Computed values

W2VNi2MgO12 [P2/c] by r²SCAN -> cell volume V 371.9 Å³, number of atoms in the cell 36, volume per atom 10.33 Å³
α-cristobalite germanium dioxide [P41212] by PET-MAD-S 1.6 (machine-learned potential) -> cell volume 176.4 Å³, number of formula units Z 4
InRbP [C2/m] by PET-MAD-S 1.6 (machine-learned potential) -> conventional cell volume 349.5 Å³, number of formula units Z 4
BiAlO4 [P3221] by GGA-PBE -> cell volume V (18 atoms) 300.0 Å³
rhombohedral lanthanum aluminate by SevenNet-l3i5 (machine-learned potential) -> unit-cell volume (hexagonal axes) 334.4 Å³, number of formula units Z 6
In4SnSe7 [P-3m1] by optB88-vdW -> cell volume V (Z = 1) 325.4 Å³, volume per atom 27.12 Å³
Mg3Te2Cl2 [I213] by PBE0-1/3+SOC -> cell volume V 703.4 Å³, number of formula units Z 4
AgLaTe2 [P-421m] by HSE06 -> volume of the conventional unit cell (Z = 2) 269.2 Å³
AlGa2IrSc3Ge2 [Amm2] by MS-PBEl -> volume of the conventional unit cell (Z = 2) 315.1 Å³
Zn3MgS2Se2 [Fmm2] by PET-OMat-S+D3(BJ) (machine-learned potential) -> unit-cell volume 695.7 Å³, number of formula units Z 4
ZnMg2Te3 [Cc] by r2SCANh -> volume of the unit cell 765.4 Å³, number of formula units Z 4
zinc-blende boron phosphide [F-43m] by LDA -> unit-cell volume (Z = 4) 91.04 Å³, volume per atom 11.38 Å³
IrReB4 [Pmm2] by r2SCAN+rVV10 -> unit-cell volume 55.56 Å³, number of formula units Z 1
LiOH·3H2O [P1] by r2SCAN+D4 -> volume of the conventional unit cell (12 atoms) 82.08 Å³
B2 PtAl [Pm-3m] by LDA -> unit-cell volume (2 atoms) 28.05 Å³
L12 VNi3 [Pm-3m] by PET-OMat-S (machine-learned potential) -> unit cell volume 45.06 Å³, number of atoms in the cell 4
InCd2KTe2Se2 [Fmm2] by r2SCAN+D3(BJ)-ATM -> volume of the unit cell 1060 Å³, number of formula units Z 4
SnNi6Hf [P4/mmm] by TM -> volume of the unit cell (Z = 1) 99.38 Å³
Ta2RuCu [Cmmm] by GAM -> volume of the conventional unit cell (Z = 2) 124.8 Å³
Ti3Sn [Pmmn] by GGA-PBEsol -> volume of the unit cell (8 atoms) 138.8 Å³
Cd6BeSe7 [R3] by PET-OMAD-S+D3(BJ) (machine-learned potential) -> unit cell volume (hexagonal axes) 1061 Å³, number of formula units Z 3
ilmenite (FeTiO3) by r²SCAN -> unit cell volume (hexagonal axes, 30 atoms) 307.9 Å³
ZnMgTe2 [P-4m2] by HSE06 -> cell volume (4 atoms) 125.4 Å³
In2RuNiLa [P4/nmm] by r²SCAN -> unit cell volume (Z = 2) 214.0 Å³
Pb2SnLa6 [Amm2] by r²SCAN -> conventional cell volume 617.1 Å³, number of formula units Z 2
GaPb2NaO4 [I-42m] by HSE06 -> unit cell volume 281.5 Å³, number of formula units Z 2, volume per atom 17.59 Å³
titanium monoselenide [P63/mmc] by r²SCAN -> volume of the unit cell 275.7 Å³, number of atoms in the cell 16
Ru5TaTi4 [P4/mmm] by r²SCAN -> volume of the unit cell (10 atoms) 146.7 Å³, volume per atom 14.67 Å³
Heusler SnMnNi2 [Fm-3m] by HSE06+D3 -> unit cell volume 213.0 Å³, number of atoms in the cell 16
In2Cu [Fm-3m] by TM -> unit cell volume (Z = 4) 240.8 Å³
Sn4GeSi7 [P3m1] by GFN1-xTB (tight binding) -> volume of the conventional unit cell 302.1 Å³, number of atoms in the cell 12
InCuAg2S4 [Fmm2] by GGA-PBEsol -> unit cell volume 681.3 Å³, number of formula units Z 4